rhombohedral LiCmPo₂ [R-3m] was studied in HSE06 hybrid DFT, where its calculated E_gap equals 1.29 eV.

Within r2SCAN meta-GGA, a thin film exposing the (010) face of MnB₄ (about 11 Å thick, with Al for the outermost B) (remark: doubtful) is found to have a calculated E_gap of 0.00 eV.